Q: What does PET-OMAD-S (machine-learned potential) give for Hf3Zr2RuN6 [P3m1, no. 156]?
A: The volume is 11 Å3/atom.

Task: estimate the r2SCAN meta-GGA result for calcium disilicide [P4332, no. 212].
Answer: reflectance at 450 nm 49 %, reflectance at 550 nm 51 %, reflectance at 633 nm 51 % and reflectance at 650 nm 51 %

Q: What does r2SCAN meta-GGA give for Ti5BSb3 [P63/mcm, no. 193]?
A: The formation energy from the elements is -0.7 eV/atom.

Task: estimate the r2SCAN+rVV10 result for Be4As2O [I-42d].
Answer: crystallographic density Dx 3.41 g cm⁻³, energy above the convex hull of competing phases 242 meV atom⁻¹ and cohesive energy (E_coh) 4.25 eV/atom

Q: What does r2SCAN+rVV10 give for Zn3AlAs3 [P-4m2, no. 115]?
A: The formation energy from the elements is -0.3 eV/atom.

Task: estimate the r2SCAN+rVV10 with HSE06 band edges result for the P-3m1 ZrS2(0001)/Pnma SrCaGe(001) interface.
Answer: Ev(ZrS2) - Ev(SrCaGe) -1.12 eV and Ec(ZrS2) - Ec(SrCaGe) -0.30 eV

Q: What does r2SCAN meta-GGA give for Pd8InSb2 [Cm, no. 8]?
A: The total DOS at the Fermi energy calculated with SOC is 0.38 per eV per atom.

Q: What does r2SCAN meta-GGA give for SrHf(AsO4)2 [P-3, no. 147]?
A: The elastic modulus c15 is -0.1 GPa.